Simulation summary

[DFT (r2SCAN)] orthorhombic ordered Sr0.5Ca1.5Si (space group Pmc21, #26), for T = 600 K: frequency at 50% cumulative lattice thermal conductivity = 49 cm-1, frequency at 90% cumulative lattice thermal conductivity = 179 cm-1
[r2SCAN+rVV10] orthorhombic Ta2Sb2S7 (space group Imm2, #44), for T = 600 K: frequency at 50% cumulative lattice thermal conductivity = 35 cm-1, frequency at 90% cumulative lattice thermal conductivity = 104 cm-1
[DFT (r2SCAN)] tetragonal HfSnO4 (space group I41md, #109), for T = 600 K: frequency at 50% cumulative lattice thermal conductivity = 72 cm-1, frequency at 90% cumulative lattice thermal conductivity = 230 cm-1
[DFT (r2SCAN)] Y3IrO6 (space group R-3), at 600 K: frequency at 50% cumulative lattice thermal conductivity = 57 cm-1, frequency at 90% cumulative lattice thermal conductivity = 150 cm-1
[r2SCAN+rVV10] trigonal CsAu3S2 (space group P-3m1, #164), for T = 300 K: frequency at 50% cumulative lattice thermal conductivity = 23 cm-1, frequency at 90% cumulative lattice thermal conductivity = 70 cm-1
[r2SCAN+rVV10] tetragonal vanadyl phosphate (space group P4/n, #85), for T = 300 K: frequency at 50% cumulative lattice thermal conductivity = 117 cm-1, frequency at 90% cumulative lattice thermal conductivity = 333 cm-1
[DFT (r2SCAN)] D019 MoCo3, for T = 300 K: frequency at 50% cumulative lattice thermal conductivity = 155 cm-1, frequency at 90% cumulative lattice thermal conductivity = 226 cm-1
[DFT (r2SCAN)] rhombohedral CdPdF6 (space group R-3, #148), for T = 300 K: frequency at 50% cumulative lattice thermal conductivity = 35 cm-1, frequency at 90% cumulative lattice thermal conductivity = 109 cm-1